Task: estimate the r²SCAN+rVV10 result for SrHgTc2O8 (P-3m1).
Answer: volume 22 Å³/atom

When Fe3O4 (Fd-3m) is measured, the saturation magnetisation is 0.6 T (spinel, 298 K).
Task: estimate the DFT-r2SCAN result for magnetite (Fe3O4) (Fd-3m, No. 227).
Answer: magnetisation 0.64 T and spin polarisation at Fermi level -100 %